First-principles data

cubic V₃Al (space group Pm3̄n, No. 223) was studied in AM05, where its conventional cell volume equals 107.3 Å³ and its number of atoms in the cell equals 8. tetragonal UPd₂Ga₂ (space group I4/mmm, No. 139) was studied in DFT (LDA), where its conventional cell volume equals 170.0 Å³ and its number of atoms in the cell equals 10. tetragonal La₅Ni₂Au (space group I4/mcm, No. 140) was studied in DFT (r2SCAN), where its conventional cell volume equals 861.1 Å³, its number of formula units Z equals 4 and its volume per atom equals 26.91 Å³. CaY2Pt3 (space group P4/mmm) was studied in MACE-MPA-0 (machine-learned potential), where its unit cell volume equals 129.6 Å³ and its number of formula units Z equals 1.